DFT results

Within RPBE, cubic Co₂TiSi [Fm-3m] is found to have a net magnetisation of 2.0 μB per formula unit.
Within DFT-r2SCAN, tetragonal NiPt₄ [I4/m] is found to have a net moment per formula unit of 2.49 μB.
Within DFT-r2SCAN, B19 WIr [Pmma] is found to have a total spin moment of 0.00 μB/formula unit.
Within DFT-r2SCAN, Li7MgCd4GaGe3O16 [P1] is found to have a total spin moment of 0.00 μB/formula unit.
Within DFT-r2SCAN, cubic TiSb₁₂O₂₀ [I23] is found to have a net moment m per formula unit of 0.00 μB.
Within DFT-r2SCAN, orthorhombic Y₄Os₃Ga₅ [Amm2] is found to have a total spin moment per formula unit of 0.00 μB.
orthorhombic RbMnN₂ [Cmce] was studied in DFT-r2SCAN, where its net moment equals 0.00 μB/formula unit.
SrPd2Bi2 [P21/m] was studied in DFT-r2SCAN, where its net magnetic moment equals 0.00 μB per formula unit.
Within r2SCAN+rVV10, Sr3GeO5 [Pa-3] is found to have a magnetic moment per formula unit of 0.00 μB.
trigonal SrMg₅P₄ [P-3m1] was studied in r2SCAN+rVV10, where its net moment per formula unit equals 0.00 μB.
tetragonal Rb₂PdSe₆ [P4₂/m] was studied in r2SCAN+rVV10, where its magnetic moment per formula unit equals 0.00 μB.
Ba2Co3O5 [Immm] was studied in AM05 (remark: another spin order may be lower), where its net magnetic moment equals 7.27 μB/formula unit.
monoclinic Sc₃Ti₄N₈ [C2/m] was studied in DFT-r2SCAN, where its magnetic moment equals 0.00 μB per formula unit.
rhombohedral ThVN₃ [R3c] was studied in DFT-r2SCAN, where its magnetic moment per formula unit equals 0.00 μB.
Within r2SCAN+rVV10, tetragonal CsRbReO₄ [I-4] is found to have a net magnetic moment of 0.00 μB per formula unit.
trigonal Cs₂Ni₄O₇ [P-31m] was studied in PBE+U, where its total magnetic moment equals 0.00 μB per formula unit.
Within DFT-r2SCAN, VW [Imma] is found to have a magnetic moment of 0.00 μB per formula unit.
Within DFT-r2SCAN, rock-salt muriate of potash is found to have a net moment m per formula unit of 0.00 μB.
hexagonal Zr₂FeAl₃ [P6₃/mmc] was studied in DFT-r2SCAN (remark: not the ground state; doubtful), where its magnetic moment equals 1.47 μB per formula unit.
rhombohedral CuMn₂GeO₆ [R3] was studied in DFT-PBEsol (remark: another spin order may be lower), where its total spin moment equals 7.0 μB per formula unit.
Within PBE+U, cubic strontium nickel molybdate [Fm-3m] (remark: other calculations of this phase find no net moment) is found to have a net magnetisation of 2.0 μB per formula unit.
Within DFT-r2SCAN, trigonal SrGe₄O₉ [P321] is found to have a net moment m per formula unit of 0.00 μB.
Within DFT (LDA), RhCo2 [C2/m] is found to have a net moment of 3.09 μB/formula unit.
tetragonal SrLaCuO₄ [I4mm] was studied in DFT-HSE06, where its net moment m per formula unit equals 0.00 μB.
trigonal Ti₆O₇ [P3₁21] was studied in DFT-r2SCAN, where its net moment m per formula unit equals 0.00 μB.
Within DFT-r2SCAN, PbPtO3 [R-3] is found to have a net magnetic moment of 0.00 μB per formula unit.
Ti2Co3Al [P4/mmm] was studied in DFT-r2SCAN (remark: another spin order may be lower), where its net moment equals 2.15 μB/formula unit.
Within DFT-HSE06, tetragonal KLiMgSiTe₄ [I-4] is found to have a magnetic moment of 0.00 μB/formula unit.
trigonal Th₂AsTe₂ [P-3m1] was studied in r2SCAN+rVV10, where its net moment equals 0.00 μB/formula unit.
Within AM05+SOC, cubic MnFe₇ [Fm-3m] is found to have a total spin moment of 21.58 μB per formula unit.
ilmenite iron titanium trioxide was studied in DFT-r2SCAN, where its total spin moment equals 4.0 μB per formula unit.
YPd3Al2 [P63/mmc] was studied in r2SCAN+rVV10, where its net magnetisation equals 0.00 μB per formula unit.